Simulation summary

Q: What does DFT (r2SCAN) give for CeTe3 (space group Cmcm)?
A: The spin magnetic moment of Ce is 0.96 μ_B.